With HSE06 hybrid DFT, we obtain for MgCdSn2O6 (space group R3) a unit cell volume (hexagonal axes) of 361.5 Å³ and a number of formula units Z of 3.
Calculations on KHf4(CN2)2F13 (space group P-421m) with r2SCAN meta-GGA yield a unit cell volume of 662.9 Å³ and a number of atoms in the cell of 48.
With r2SCAN meta-GGA, we obtain for CuAlSiO4 (space group I-4) a unit cell volume (Z = 2) of 167.5 Å³.
Calculations on Pb5SnS4Se2 (space group C2/m) with DFT (PBE) yield a unit cell volume of 665.4 Å³, a number of atoms in the cell of 24 and a volume per atom of 27.72 Å³.
With DFT-LDA, we obtain for Sb2Se3 (space group C2/m) a unit cell volume (20 atoms) of 511.8 Å³.
Calculations on GaSb (space group Pmmn) with PET-OMat-S (machine-learned potential) yield a unit cell volume (4 atoms) of 96.55 Å³.
Calculations on NbRhPtCu (space group I-4m2) with DFT (PBEsol) yield a unit cell volume of 113.9 Å³ and a number of formula units Z of 2.
Calculations on MgSnF6 (space group R-3) with HSE06 hybrid DFT yield a unit cell volume (hexagonal axes) of 284.2 Å³ and a number of formula units Z of 3.